r2SCAN gives ZnMg3La4 [P4/mmm] a reflectance (450 nm) of 59 %, a reflectance (550 nm) of 58 %, a reflectance (633 nm) of 61 % and a reflectance (650 nm) of 61 %. r2SCAN predicts that LaAu7Zn5 [Imm2] has a nearest neighbours (Zn–Zn) of 2.59 Å, a nearest neighbours (Au–Zn) of 2.63 Å, a nearest neighbours (Au–Au) of 2.86 Å and a nearest neighbours (La–Au) of 3.07 Å. r2SCAN+rVV10 predicts that amorphous Ga39Sn32In29 oxide (remark: a learned potential made the glass) has a harmonic heat capacity (100 K) of 0.170 J/(g K), a harmonic heat capacity (150 K) of 0.253 J/(g K), a harmonic heat capacity (200 K) of 0.318 J/(g K), a harmonic heat capacity (250 K) of 0.367 J/(g K), a harmonic heat capacity (300 K) of 0.403 J/(g K) and a harmonic heat capacity (400 K) of 0.448 J/(g K). r2SCAN gives ScRbO2 [R-3m] a gap slope with pressure of 9.7 meV/GPa, a theoretical gap slope with log volume of -1.03 eV, a theoretical least direct gap slope with log volume of -0.88 eV and a hydrostatic bulk modulus of 106 GPa.